cubic V₆IrSb (Pm-3); r2SCAN; E_f -0.34 eV atom⁻¹